First-principles data

DFT-r2SCAN gives LaPt2Au3 (space group Imm2, No. 44) a ρλ figure of merit along the worst transport axis of 52.1 ×10⁻¹⁶ Ω m². DFT-r2SCAN predicts that Sc3Pt2Ga3 (space group P-62m, No. 189) has a ρλ figure of merit along the worst transport axis of 28.8 ×10⁻¹⁶ Ω m². DFT-r2SCAN gives Mg2Pt5Si (space group Pbam, No. 55) a ρλ figure of merit along the worst transport axis of 45.6 ×10⁻¹⁶ Ω m². DFT-r2SCAN predicts that MgAu4 (space group I4/m) has a ρλ figure of merit along the worst transport axis of 10.4 ×10⁻¹⁶ Ω m². DFT-r2SCAN gives Ba2Au3In4Sb (space group P-4m2, No. 115) a ρλ figure of merit along the worst transport axis of 97.9 ×10⁻¹⁶ Ω m². DFT-r2SCAN gives Sc2V4Si3C3 (space group C2/c, No. 15) a ρλ figure of merit along the worst transport axis of 28.7 ×10⁻¹⁶ Ω m². DFT-r2SCAN gives NiPt6Al (space group Fmmm, No. 69) a ρλ figure of merit along the worst transport axis of 13.0 ×10⁻¹⁶ Ω m² and a transport spin polarization of 23 %. DFT-r2SCAN gives Sc3Rh2In3 (space group P-62m, No. 189) a ρλ figure of merit along the worst transport axis of 17.6 ×10⁻¹⁶ Ω m².